GFN1-xTB (tight binding) run on Ti8CN3 [C222] finished: unit cell volume (Z = 2) = 296.6 Å³, volume per atom = 12.36 Å³
PBE+D3(BJ) run on spinel Sn3N4 finished: unit cell volume (56 atoms) = 773.1 Å³, volume per atom = 13.81 Å³
TM run on IrZrLiGe [F-43m, cubic] finished: volume of the conventional unit cell (Z = 4) = 240.4 Å³
r2SCAN+D3(BJ) run on C2N4O4Se3 [C2/c, monoclinic] finished: unit cell volume = 829.4 Å³, number of atoms in the cell = 52, volume per atom = 15.95 Å³
DFT (r2SCAN) run on ThBa3F10 [Cmcm, orthorhombic] finished: unit-cell volume (Z = 4) = 961.5 Å³
DFT-PBE run on Li6NiCl8 [Fm-3m] finished: unit-cell volume (Z = 4) = 1085 Å³, volume per atom = 18.08 Å³
DFT-PBEsol run on perovskite-type NbRbO3 [Amm2, orthorhombic] finished: volume of the unit cell (Z = 2) = 134.4 Å³
DFT-PBEsol run on W5MoNb4Ta2 [I4/mmm, tetragonal] finished: unit cell volume = 394.8 Å³, number of formula units Z = 2
r2SCAN+rVV10 run on Pt2ZrSSe5 [P3m1, trigonal] finished: volume of the unit cell = 199.8 Å³, number of formula units Z = 1, volume per atom = 22.20 Å³
DFT (r2SCAN) run on NiNbSi [Pnma, orthorhombic] finished: unit-cell volume (12 atoms) = 160.7 Å³, volume per atom = 13.39 Å³
CHGNet 0.3.0 (machine-learned potential) run on GdVO4 [P4/nbm] finished: volume of the unit cell = 149.7 Å³, number of formula units Z = 2
PET-OMat-S (machine-learned potential) run on rock-salt YN finished: unit cell volume (Z = 4) = 117.9 Å³
MACE-MPA-0 (machine-learned potential) run on TiZrN2O [Fmm2, orthorhombic] finished: volume of the unit cell (20 atoms) = 326.1 Å³, volume per atom = 16.30 Å³
PBE+U run on FeSc2Sr2O6 [P1, triclinic] finished: unit cell volume (22 atoms) = 315.9 Å³
DFT (LDA) run on galena (PbS) [Fm-3m, cubic] finished: unit cell volume (8 atoms) = 195.7 Å³, volume per atom = 24.47 Å³
DFT (r2SCAN) run on ordered K0.5Na0.5BTeO5 [C2, monoclinic] finished: conventional cell volume = 341.4 Å³, number of atoms in the cell = 32
DFT (r2SCAN) run on Ag2AuF [R3m] finished: unit cell volume (hexagonal axes) = 190.3 Å³, number of atoms in the cell = 12
DFT (r2SCAN) run on SrPd2Au [R-3m] finished: unit cell volume (hexagonal axes, Z = 3) = 273.8 Å³
PET-OMat-S (machine-learned potential) run on Mn2TeSe [R-3m, rhombohedral] finished: cell volume V (hexagonal axes) = 259.5 Å³, number of formula units Z = 3, volume per atom = 21.63 Å³
DFT-PBEsol run on MgAsSe2Br [C2/m] finished: conventional cell volume (20 atoms) = 483.7 Å³
DFT (r2SCAN) run on cubic BaSnO3 [Pm-3m] finished: conventional cell volume (Z = 1) = 70.74 Å³, volume per atom = 14.15 Å³
r2SCAN+U run on InLu3O6 [R3, rhombohedral] finished: unit-cell volume (hexagonal axes, Z = 3) = 402.3 Å³
DFT (r2SCAN) run on V3Si2O8 [P21/c, monoclinic] finished: volume of the conventional unit cell (26 atoms) = 283.7 Å³
r2SCAN+rVV10 run on VCu2CsS4 [Ama2, orthorhombic] finished: unit cell volume (Z = 4) = 746.6 Å³
DFT-PBEsol run on AuNi5 [P4/mmm, tetragonal] finished: conventional cell volume = 69.51 Å³, number of atoms in the cell = 6
r2SCAN+D3(BJ)+SOC run on AgPdZn3 [C2/c, monoclinic] finished: unit-cell volume (Z = 4) = 287.2 Å³, volume per atom = 14.36 Å³
r2SCAN+SOC run on Y5CSe4 [I4/m, tetragonal] finished: unit cell volume = 452.1 Å³, number of formula units Z = 2
r2SCAN+rVV10 run on ThBaO3 [R-3, rhombohedral] finished: unit cell volume (hexagonal axes) = 576.0 Å³, number of formula units Z = 6
DFT (r2SCAN) run on TaMn [Pm-3m] finished: volume of the unit cell = 28.23 Å³, number of atoms in the cell = 2
DFT (r2SCAN) run on SnRh2Sc [Fm-3m, cubic] finished: cell volume V (16 atoms) = 263.7 Å³, volume per atom = 16.48 Å³
PET-OMAD-S (machine-learned potential) run on IrRu7 [P-6m2, hexagonal] finished: unit cell volume = 107.2 Å³, number of atoms in the cell = 8
DFT-PBEsol run on WTaO5 [C2/c, monoclinic] finished: unit cell volume (28 atoms) = 336.6 Å³